{"formula": "RbCs₄AuP₂", "sg": "R3̄m", "xc": "DFT (LDA)", "lowest optical phonon at the zone centre (negative if imaginary) [cm⁻¹]": 33.51}
{"formula": "YAgW₂O₈", "sg": "P2/c", "xc": "DFT (r2SCAN)", "electrons per atom (filled shells, Ag 4d)": 9.8, "band centre from the valence band top (filled shells, Ag 4d) [eV]": -1.44, "electrons per atom (filled shells, Y 4d)": 1.1, "band centre from the valence band top (filled shells, Y 4d) [eV]": -4.50, "electrons per atom (filled shells, W 5d)": 3.1, "band centre from the valence band top (filled shells, W 5d) [eV]": -5.44}